Within DFT-HSE06, NbRb3O4 (space group Pnma, #62) is found to have a net moment of 0.00 μB/formula unit. Within DFT (LDA), Mn3HgS2Te2 (space group R3m, #160) (remark: not the ground state) is found to have a magnetic moment per formula unit of 14.54 μB. ZnNa2SiSe4 (space group C2, #5) was studied in DFT-r2SCAN, where its magnetic moment equals 0.00 μB per formula unit. Within DFT-r2SCAN, LiNdSeS (space group R3m) (remark: 4f moments left out) is found to have a magnetic moment of 0.00 μB/formula unit. PbNi2V2O8 (space group R-3) was studied in DFT-r2SCAN, where its net moment per formula unit equals 0.00 μB. Within DFT-r2SCAN, LiNaSi4N6 (space group P3_1, #144) is found to have a magnetic moment per formula unit of 0.00 μB. Fe2SeTe (space group P4/nmm, #129) was studied in DFT (LDA) (remark: another spin order may be lower), where its total magnetic moment per formula unit equals 4.30 μB. TiHf3Br10I2 (space group Cm, #8) was studied in r2SCAN+D3(BJ) (remark: another spin order may be lower), where its magnetic moment equals 2.00 μB per formula unit.